Calculated properties

r2SCAN+rVV10 gives C13H9Cl2NO3S [P-1] a conventional cell volume (58 atoms) of 651.3 Å³.
r2SCAN+D3(BJ)-ATM+SOC predicts that NbTiMo4 [Cmm2] has a volume of the unit cell of 191.0 Å³ and a number of atoms in the cell of 12.
DFT-r2SCAN gives Al2TeS [Fmmm] a cell volume of 823.3 Å³, a number of atoms in the cell of 32 and a volume per atom of 25.73 Å³.
DFT-r2SCAN gives SnGe3Si4 [I-42m] a volume of the unit cell (16 atoms) of 363.0 Å³ and a volume per atom of 22.69 Å³.
DFT-r2SCAN gives Th2NpSi2 [P4/mbm] a unit cell volume (10 atoms) of 252.7 Å³.
r2SCAN+U gives Rb2LaPuO6 [Fm-3m] a unit cell volume (40 atoms) of 683.6 Å³.
revPBE gives Cd2InN [Cmcm] a unit-cell volume of 341.0 Å³ and a number of atoms in the cell of 16.
DFT-PBE gives CuAu-ordered GaAlN2 a cell volume V of 44.79 Å³ and a number of formula units Z of 1.
DFT-HSE06 gives YPd5Al4 [P4/mmm] a volume of the unit cell (Z = 1) of 154.8 Å³.
DFT-PBEsol gives Sn2HgZn2Te5 [R3m] a cell volume V (hexagonal axes) of 1030 Å³ and a number of atoms in the cell of 30.
TM predicts that Nb2PtAl3 [Cmmm] has a cell volume of 188.6 Å³ and a number of formula units Z of 2.
DFT-r2SCAN gives TlSe-type TlInS2 [I4/mcm] a cell volume (Z = 4) of 418.3 Å³.
DFT-PBEsol predicts that TiPt5 [Cmmm] has a unit cell volume (12 atoms) of 178.6 Å³.
r2SCAN+rVV10 gives thorium nitride fluoride [P-3m1] a volume of the conventional unit cell (Z = 4) of 191.2 Å³ and a volume per atom of 15.93 Å³.
SCAN gives In3AsSb2 [I-4m2] a unit-cell volume (12 atoms) of 389.3 Å³ and a volume per atom of 32.44 Å³.
PET-MAD-S 1.6 (machine-learned potential) predicts that Pb2SeTe [R3m] has a unit cell volume (hexagonal axes) of 1019 Å³ and a number of formula units Z of 6.
DFT (LDA) predicts that antifluorite sodium sulphide has a volume of the conventional unit cell (12 atoms) of 260.1 Å³.
DFT-PBEsol gives Mo2Al [I4/mmm] a cell volume of 90.99 Å³ and a number of formula units Z of 2.
DFT-r2SCAN predicts that PtAg2CuAl4 [P3m1] has a volume of the unit cell (8 atoms) of 126.8 Å³.
TPSS predicts that B4 magnesia has a cell volume of 47.91 Å³ and a number of formula units Z of 2.
DFT-PBEsol predicts that CsRb5Cl2Br4 [C2/m] has a conventional cell volume (Z = 2) of 944.2 Å³.
PET-OMAD-S+D3(BJ) (machine-learned potential) predicts that Hf2ZrSe6 [P-3m1] has a unit-cell volume (Z = 1) of 202.8 Å³.
DFT-r2SCAN gives La4FeOsRh2Si8 [Cm] a unit cell volume of 601.3 Å³, a number of formula units Z of 2 and a volume per atom of 18.79 Å³.
rigid-ion Morse (force field) gives Mg2SnGeO6 [R3] a unit cell volume (hexagonal axes) of 319.8 Å³, a number of atoms in the cell of 30 and a volume per atom of 10.66 Å³.